Calculated properties

r2SCAN gives Al3TiZr4 (Pmma) a distance between the nearest zirconium and aluminum atoms of 2.93 Å and a distance between the nearest zirconium and titanium atoms of 2.99 Å.

r2SCAN gives AmSb5O12 (R-3m) a distance between the nearest antimony and oxygen atoms of 1.97 Å and a distance between the nearest americium and oxygen atoms of 2.66 Å.

r2SCAN predicts that Cu3Nb3C (Fd-3m) has a distance between the nearest niobium and carbon atoms of 2.15 Å and a NN Cu–Cu separation of 2.48 Å.

r2SCAN predicts that SmNi2Sb2 (P4/nmm) has a distance between the nearest nickel and antimony atoms of 2.48 Å and a distance between the nearest samarium and nickel atoms of 3.23 Å.

r2SCAN+rVV10 predicts that K4Ac3NpTe8 (R-3m) has a distance between the nearest neptunium and tellurium atoms of 3.22 Å, a distance between the nearest actinium and tellurium atoms of 3.32 Å and a distance between the nearest potassium and tellurium atoms of 3.51 Å.

r2SCAN gives Al5Co2Zr4 (P2/m) a distance between the nearest zirconium and cobalt atoms of 2.59 Å, a distance between the nearest cobalt and aluminum atoms of 2.62 Å and a NN Al–Al separation of 2.69 Å.

r2SCAN predicts that Cu2PS4 (I-42m) has a distance between the nearest phosphorus and sulfur atoms of 2.06 Å and a distance between the nearest copper and sulfur atoms of 2.28 Å.

r2SCAN gives Mg7Al13 (P-3m1) a NN Al–Al separation of 2.63 Å, a distance between the nearest magnesium and aluminum atoms of 2.73 Å and a NN Mg–Mg separation of 3.10 Å.